Calculated properties

TlBiTiSnO6 [F-43m] by r2SCAN meta-GGA => mass density 8.77 g/cm^3, cohesive energy of the solid 4.72 eV atom⁻¹
Ruddlesden-Popper Ba₃Zr₂S₇ [I4/mmm, no. 139], (100) slab, top layer Ba₃Zr₂S₇, then Ba₃Zr₂S₇ by r2SCAN+rVV10 => Zr surface-atom displacement along the outward normal, referenced to the slab center -0.11 Å, Ba surface-atom displacement along the outward normal, referenced to the slab center -0.46 Å
TeSeF [P-1] by r2SCAN+rVV10 => elastic constant C24 -3.6 GPa, elastic constant C25 -1.2 GPa, elastic constant C26 -10.6 GPa, elastic constant C34 -11.1 GPa, elastic constant C35 5.5 GPa, elastic constant C36 4.5 GPa
Cu₂InO₄ [I4₁/a, no. 88] by PBEsol+DMFT => maximum dynamically screened moment of a d shell in the paramagnetic state 0.327 μB, largest instantaneous d-shell magnetic moment 0.862 μB
MgNiBN [P4/nmm, no. 129] by r2SCAN meta-GGA => volume 9.9 Å³/atom
C3H8Cl4N2O2W [P21/c] by r2SCAN+rVV10 => N 2p orbital occupancy per atom 3.6, centre of gravity of the occupied N 2p states with respect to the top of the valence band -4.79 eV, H 1s orbital occupancy per atom 0.6, centre of gravity of the occupied H 1s states with respect to the top of the valence band -5.12 eV, W 5d orbital occupancy per atom 3.4, centre of gravity of the occupied W 5d states with respect to the top of the valence band -4.42 eV
Cu₅Au [Amm2, no. 38] by r2SCAN meta-GGA => N_3d(E_F) of Cu in states/(eV·Cu atom) 0.096, N_5d(E_F) of Au in states/(eV·Au atom) 0.088
Ti4TaN4 [I4/m], (001) surface, ending in Ti4TaN4 over Ti4TaN4 by r2SCAN meta-GGA => work function φ 2.93 eV
Ca₂Bi [I4/mmm, no. 139] by r2SCAN+rVV10 => modulus of rigidity (G) 27.6 GPa, Young's modulus 65.7 GPa, Poisson's coefficient ν 0.19, mass density 4.91 g/cm^3, K 35.1 GPa, universal anisotropic index 0.13
KLaPd₂ [Pmmn, no. 59] by r2SCAN meta-GGA => magnetic moment per atom 0.00 μB per atom
BaBeUN₃ [P2₁/m, no. 11] by r2SCAN meta-GGA => modulus of the U atomic spin moment with SO coupling 0.81 μB
β-NaFeO2-type MgSiN₂, (100) slab by r2SCAN meta-GGA => surface energy 2.10 J/m^2
HfH₃ [Pm3̄n, no. 223] by r2SCAN meta-GGA => mass density 11.05 g/cm^3, decomposition energy ΔE_d (compound minus competing phases) 92 meV per atom, cohesive energy of the solid 3.68 eV atom⁻¹, DOS at the Fermi level 0.18 per eV per atom
C₁₇H₁₀AgF₅N₄O₂ [P1̄, no. 2], substitutional sulfur impurity at the fluorine site (SF), Wyckoff position 2i (0.39, 0.67, 0.2) by r2SCAN+rVV10 with HSE06 band edges => ZPL energy for hole capture by the -1 charge state 1.76 eV, relaxation energy for hole capture in charge state -1 0.36 eV, vertical emission energy for radiative hole capture by the -1 state 1.40 eV
SrLaBi₃Nb₂O₁₁Te [P2₁, no. 4] by r2SCANh => calculated E_g 0.75 eV
Sr₂FeCuSn₄ [Amm2, no. 38] by r2SCAN meta-GGA => iron electric field gradient (V_zz) 3.77 ×10²¹ V/m², iron electric field gradient (EFG) asymmetry parameter 0.66, copper electric field gradient (V_zz) -1.33 ×10²¹ V/m², copper electric field gradient (EFG) asymmetry parameter 0.95, absolute value of the nuclear quadrupole coupling constant of copper 7.05 MHz, maximum copper nuclear quadrupole resonance (NQR) frequency 4.02 MHz
SrCa₅Sb₄ [C2/m, no. 12] by r2SCAN+rVV10 => mean Bader basin volume V_Bader of Sr 21.5 Å3, mean Bader basin volume V_Bader of Ca 16.9 Å3, mean Bader basin volume V_Bader of Sb 59.7 Å3
Ag₃(SO₄)F [P4̄3m, no. 215] by r2SCAN meta-GGA => Kurtz–Perry effective second-harmonic generation coefficient d_KP 0.39 pm/V, largest second-harmonic generation d coefficient for all-parallel polarisations 0.53 pm/V, index of refraction (n) 1.851, nonlinear optical Miller delta δ_M 0.027 pm/V
Y₂NbPt₃Si₄ [P4̄m2, no. 115] by r2SCAN meta-GGA => minimum platinum–silicon bond distance d_min 2.41 Å, minimum niobium–silicon bond distance d_min 2.56 Å, minimum yttrium–silicon bond distance d_min 3.17 Å
Nb₂PdSe₆ [C2/m, no. 12] by r2SCAN+rVV10 => elastic constant C11 42.7 GPa, elastic constant C12 12.6 GPa, elastic constant C13 19.7 GPa, elastic constant C22 147 GPa, elastic constant C23 26.1 GPa, elastic constant C33 138 GPa
Cd3HgSe4 [Pm], P substituting for Se (site 3 of 4), 6.25% P by B1WC => calculated largest spacing between adjacent energy levels near the Fermi level 0.469 eV, total magnetization of the cell 1 μB, largest atomic spin magnetic moment 0.089 μB
La₆RuIr₂Au [R3, no. 146] by r2SCAN meta-GGA => mean Bader basin volume V_Bader of La 28.3 Å3, mean Bader basin volume V_Bader of Ru 32.6 Å3, mean Bader basin volume V_Bader of Ir 35.1 Å3, mean Bader basin volume V_Bader of Au 36.3 Å3
TiV₂O₄ [Fd3̄m, no. 227], neutral vacant oxygen site (Va_O), O-rich chemical potentials by r2SCAN+U => change in net magnetic moment 0.0 μB
Mg₂GeO₄ [I4₁/amd, no. 141], substitutional molybdenum impurity at the germanium site (MoGe), substituted fraction x = 1/4 by HSE06 hybrid DFT => cell length a 5.877 Å, cell length c 8.322 Å, average of the 4 shortest interatomic distances from the doping site 1.915 Å, lattice volume change on a per-atom basis 2.675 %
Ba₂PtInO₆ [R3̄m, no. 166] by r2SCAN meta-GGA => free-carrier plasma frequency 0.82 eV, r.m.s. Fermi speed 0.88 ×10⁵ m/s, ρ·λ 69.7 ×10⁻¹⁶ Ω m², minimum plasma energy ħω_p 0.69 eV, plasma frequency along the direction where it is highest 0.87 eV, resistivity scaling figure of merit ρλ for the best axis 61.5 ×10⁻¹⁶ Ω m²
In2Ga3As3S3 [Pmm2], electrons by r2SCAN+SOC => Seebeck coefficient at 300 K and a carrier concentration of 1e+18 cm⁻³ -236 μV K⁻¹, Seebeck coefficient at 300 K and a carrier concentration of 1e+19 cm⁻³ -84 μV K⁻¹, Seebeck coefficient at 300 K and a carrier concentration of 1e+20 cm⁻³ -34 μV K⁻¹
Li₃TaO₄ [P2/c, no. 13], calculated at 300 K by r2SCAN meta-GGA => κ_L along a 3.4 W/m·K, κ_ph ∥ b 3.1 W/m·K, lattice thermal conductivity κ_l in the c direction 4.1 W/m·K
Hf₄MnCo₃ [Pmmm, no. 47] by r2SCAN meta-GGA => resistivity × MFP, worst axis 22.8 ×10⁻¹⁶ Ω m², spin polarization of the current 24 %
V6PtAu [Pm-3] by r2SCAN meta-GGA => N_3d(E_F) of V in states/(eV·V atom) 0.96, N_5d(E_F) of Pt in states/(eV·Pt atom) 0.26, N_5d(E_F) of Au in states/(eV·Au atom) 0.20
Cs₂TlInBr₆ [P2₁/c, no. 14] by r2SCAN+rVV10 => mean Bader basin volume V_Bader of Cs 41.2 Å3, mean Bader basin volume V_Bader of Tl 30.0 Å3, mean Bader basin volume V_Bader of In 15.2 Å3, mean Bader basin volume V_Bader of Br 41.1 Å3
CaMg3Si4O12 [C2] by r2SCAN meta-GGA => percent expansion of the a axis for 1% volume expansion 0.35, Δb/b (%) per 1% ΔV/V 0.42, axial strain ε_c (%) at a volume strain of 1% 0.40
Zr8Sn [I4/mmm] by r2SCAN meta-GGA => Zr 4d orbital occupancy per atom 3.1, normalized first moment of the occupied Zr 4d projected density of states about E_F -1.39 eV, Sn 5s orbital occupancy per atom 1.3, normalized first moment of the occupied Sn 5s projected density of states about E_F -8.12 eV, Sn 5p orbital occupancy per atom 3.1, normalized first moment of the occupied Sn 5p projected density of states about E_F -2.90 eV